Computed values

Crystal, Symmetry, Method, Real part ε_1 of the complex permittivity for 633 nm light, Im(ε) at 633 nm
ZnFe4Nb, F-43m, r²SCAN, 3.2, 26
Ga2Pt2Sr, I4/mmm, r²SCAN, -12, 12
Ba4HgIn, P4/mmm, r²SCAN, -5.8, 9.9
Nb4SnC2Se, P-6m2, r²SCAN, -4.7, 18
Re7U4Si6, Im-3m, r²SCAN, 12, 32
NiNbY, Pmmn, r²SCAN, -5.2, 23
Sn2Zr, P6222, r²SCAN, 2.2, 24
ordered Ta0.25Nb0.75Mn, P4/mmm, r²SCAN, 21, 44
BiIn3Pd12, P4/mmm, r²SCAN, -7.8, 27
Co3Ni2, R-3m, r²SCAN, -12, 22
AlMg2Ge, P21/m, r²SCAN, 1.8, 44
Mo5B2P, I4/mcm, r²SCAN, -15, 17
1T-TaSe2, -, r2SCAN+rVV10, -1.1, 4.7
In5PdSr, P4/mmm, r²SCAN, -20, 20
Zn5Ag, Amm2, r²SCAN, -14, 39
Ni2ErP2, I4/mmm, r²SCAN, 1.5, 13